Calculations on CsFeI4 (cesium iron iodide) [P2_1/c, no. 14] with r2SCAN+U+rVV10 yield a dNN(Fe–I) of 2.54 Å and a dNN(Cs–I) of 3.92 Å.
Calculations on Zr2NbAl2 intermetallic [P4/mbm, no. 127] with DFT-r2SCAN yield a shortest Al–Al bond length of 2.56 Å, a dNN(Zr–Al) of 2.76 Å and a dNN(Nb–Al) of 2.87 Å.
With DFT-r2SCAN, we obtain for MnGa2Se2S2 [C2, no. 5] a dNN(Ga–S) of 2.30 Å, a dNN(Ga–Se) of 2.40 Å and a dNN(Mn–S) of 2.42 Å.
With DFT-r2SCAN, we obtain for Y2Ni2Zn15 intermetallic [R-3m, no. 166] a shortest Zn–Zn bond length of 2.49 Å, a shortest Ni–Ni bond length of 2.61 Å and a dNN(Y–Ni) of 2.98 Å.
With r2SCAN+U, we obtain for Sr9Co2Mn5O21 [C2/c] a dNN(Mn–O) of 1.82 Å, a dNN(Co–O) of 2.12 Å and a dNN(Sr–O) of 2.40 Å.
With r2SCAN+rVV10, we obtain for AmCdBi2 intermetallic [I4/mmm, no. 139] a dNN(Cd–Bi) of 3.08 Å, a shortest Bi–Bi bond length of 3.26 Å and a dNN(Am–Bi) of 3.36 Å.
With DFT-r2SCAN, we obtain for YMo2Ga2 intermetallic [I4/mmm, no. 139] a shortest Ga–Ga bond length of 2.46 Å, a dNN(Mo–Ga) of 2.64 Å and a dNN(Y–Ga) of 3.00 Å.
With DFT-r2SCAN, we obtain for HoRh2Ge2 [I4/mmm] a dNN(Rh–Ge) of 2.44 Å and a dNN(Ho–Ge) of 3.15 Å.
Calculations on Sc2Rh3Sn2 [R3m] with DFT-r2SCAN yield a dNN(Sc–Rh) of 2.69 Å and a dNN(Rh–Sn) of 2.70 Å.
Calculations on Zr6Ga2C [P21/c] with DFT-r2SCAN yield a dNN(Zr–C) of 2.31 Å and a dNN(Zr–Ga) of 2.74 Å.
With DFT-r2SCAN, we obtain for Sr3Au4Sn4 [Immm] a dNN(Au–Sn) of 2.71 Å, a dNN(Sr–Au) of 3.46 Å and a dNN(Sr–Sn) of 3.49 Å.
Calculations on Tl3Cu2CrF9 (thallium copper chromium fluoride) [C2/m, no. 12] with r2SCAN+U yield a dNN(Cr–F) of 1.91 Å, a dNN(Cu–F) of 1.99 Å and a dNN(Tl–F) of 2.74 Å.
With DFT-r2SCAN, we obtain for Zr3V2Ge3 (zirconium vanadium germanide) [P6_3/mcm, no. 193] a shortest V–V bond length of 2.65 Å and a dNN(Zr–Ge) of 2.71 Å.
With DFT-r2SCAN, we obtain for Ti2VSbN [Cmcm, no. 63] a dNN(V–N) of 2.02 Å, a dNN(Ti–N) of 2.09 Å and a dNN(V–Sb) of 2.80 Å.
Calculations on Ba3Cu2HgO6 (barium copper mercury oxide) [P4/mmm, no. 123] with r2SCAN+U yield a dNN(Cu–O) of 1.97 Å, a dNN(Hg–O) of 1.97 Å and a dNN(Ba–O) of 2.70 Å.
Calculations on K6OS2 [P2_1/c, no. 14] with r2SCAN+rVV10 yield a dNN(K–O) of 2.49 Å and a dNN(K–S) of 3.15 Å.
With DFT-r2SCAN, we obtain for TiPt2Cu2 intermetallic [C2/m, no. 12] a dNN(Ti–Pt) of 2.61 Å and a shortest Cu–Cu bond length of 2.64 Å.
With DFT-r2SCAN, we obtain for CaLa2Rh4Sn3 intermetallic [P-4m2, no. 115] a dNN(Rh–Sn) of 2.61 Å, a dNN(Ca–Rh) of 2.78 Å and a dNN(La–Rh) of 3.39 Å.
Calculations on Tb3Co11B4 [P6/mmm] with DFT-r2SCAN yield a dNN(Co–B) of 2.04 Å, a shortest Co–Co bond length of 2.42 Å and a dNN(Tb–Co) of 2.88 Å.
Calculations on NiV3(PO4)4 [Pm] with r2SCAN+U yield a dNN(P–O) of 1.49 Å, a dNN(V–O) of 1.90 Å and a dNN(Ni–O) of 1.93 Å.
Calculations on YCo3Ge2 (yttrium cobalt germanide) [P6/mmm, no. 191] with DFT-r2SCAN yield a dNN(Co–Ge) of 2.35 Å and a dNN(Y–Ge) of 3.03 Å.
With r2SCAN+rVV10, we obtain for La8InBi5 intermetallic [I-4, no. 82] a dNN(La–In) of 3.23 Å and a dNN(La–Bi) of 3.27 Å.
Calculations on ErCr6Ge6 [Amm2] with DFT-r2SCAN yield a shortest Ge–Ge bond length of 2.54 Å, a shortest Cr–Cr bond length of 2.55 Å, a dNN(Cr–Ge) of 2.56 Å and a dNN(Er–Ge) of 2.87 Å.
Calculations on La5SnSi2 (lanthanum tin silicide) [I4/mcm, no. 140] with DFT-r2SCAN yield a shortest Si–Si bond length of 2.59 Å, a dNN(La–Si) of 3.16 Å and a dNN(La–Sn) of 3.41 Å.